According to optB88-vdW, pyrite-type nickel disulfide (remark: in its own antiferromagnetic order) has a net magnetic moment of 0.00 μB per formula unit.
According to r2SCAN, TiWC2 (P63/mmc) has a net moment per formula unit of 0.00 μB.
At the vdW-DF-C09 level, FePd3Cu (Cmcm) shows a magnetic moment per formula unit of 3.97 μB.
At the r2SCAN level, Cd(OH)F (P212121) shows a magnetic moment of 0.00 μB/formula unit.